When B1 Na1 O4 V1 in I-4 is calculated with PBEsol, the K0 is 70 GPa.
When Pb2 Pd1 in I4/mcm is calculated with r²SCAN, the K0 is 74 GPa.
When Ti20Mo4N23 in P4/mmm is calculated with r²SCAN, the K0 is 302 GPa.
When Ba3 S3 Sb1 Sc1 Te1 in P-3 is calculated with r2SCAN+rVV10, the K0 is 35 GPa.
When As1 S2 in P2_1 is calculated with r2SCAN+rVV10, the K0 is 18 GPa.
We ran r2SCAN+rVV10 on Cu1 Te2 Y1 in P3m1 and found that its K0 is 57 GPa.
We ran r²SCAN on KCo2S2 in I4/mmm and found that its K0 is 53 GPa.
We ran r²SCAN on Zr2Cu2Al in Cmmm and found that its K0 is 120 GPa.
When ordered Si0.5Ge0.5 in P3m1 is calculated with PBEsol, the K0 is 81 GPa.
We ran PET-MAD-S 1.6+D3(BJ) (machine-learned potential) on Cs2 F4 In1 K1 in Cm and found that its K0 is 21 GPa.
We ran PBEsol on Co1 In5 Lu1 in P4/mmm and found that its K0 is 80 GPa.
We ran MACE-MPA-0 (machine-learned potential) on CaAg6Pb2 in P4/mmm and found that its K0 is 46 GPa.
When In1 Nb3 O9 in P2_1/c is calculated with r²SCAN, the K0 is 117 GPa.
When Bi4 Hf1 Pt4 Ti2 in I-42m is calculated with PBEsol, the K0 is 116 GPa.
We ran r²SCAN on Ca5 Pd6 Si6 in Im-3m and found that its K0 is 86 GPa.
When Ca1 Fe1 Ni1 Si2 in I-4m2 is calculated with r²SCAN, the K0 is 97 GPa.